Al1 P2 Sb1 (R3m, No. 160) was studied in PET-OMat-S (machine-learned potential), where its unit cell volume (hexagonal axes) equals 318.3 Å³, its number of atoms in the cell equals 12 and its volume per atom equals 26.53 Å³.